{"compound": "trigonal ordered W0.5Mo0.5Se0.5S1.5", "space_group": "P3m1", "method": "HSE06 + spin-orbit coupling", "undoped conductivity over relaxation time (a, 600 K) [×10¹⁸ per Ω m s]": 0.00020, "undoped conductivity over relaxation time (a, 900 K) [×10¹⁸ per Ω m s]": 0.011}
{"compound": "Y2Zr2O7", "space_group": "C2/m", "method": "LDA", "calculated band gap [eV]": 4.30}
{"compound": "CsRbHfF6", "space_group": "P-31c", "method": "r2SCAN", "electrons per atom (filled shells, F 2p)": 5.6, "band centre from the valence band top (filled shells, F 2p) [eV]": -0.84}
{"compound": "melt-quenched amorphous ZrO2–ZnO–HfO2–Ta2O5 (48.4 mol% ZrO2, 31.6 mol% ZnO, 14.7 mol% HfO2, 5.3 mol% Ta2O5)", "method": "r2SCAN+rVV10", "remark": "a learned potential made the glass", "mean Born charge (Hf) [e]": 5.12, "mean Born charge (O) [e]": -2.48, "mean Born charge (Ta) [e]": 5.99, "mean Born charge (Zn) [e]": 2.24, "mean Born charge (Zr) [e]": 5.16}
{"compound": "triclinic C9H14N2O2", "space_group": "P-1", "method": "r2SCAN+rVV10", "mean Bader charge (C) [e]": 0.42, "mean Bader charge (H) [e]": 0.10, "mean Bader charge (O) [e]": -1.25, "mean Bader charge (N) [e]": -1.31}
{"compound": "orthorhombic ScZr2NiAg2Al3", "space_group": "Amm2", "method": "r2SCAN", "colour CIELAB (L*)": 76, "colour CIELAB (a*)": 1, "colour CIELAB (b*)": 1, "colour CIELAB (C*)": 1}
{"compound": "trigonal Y2ScN3", "space_group": "P-3m1", "method": "r2SCAN's bands fitted to HSE06's (with spin-orbit coupling)", "band gap of the bands used, in HSE06 with spin-orbit coupling [eV]": 0.98}
{"compound": "trigonal CdLaAu2Zn2", "space_group": "P-3m1", "system": "+2.25% uniaxial strain along [11-20]", "method": "PBEsol", "calculated band gap [eV]": 0.00}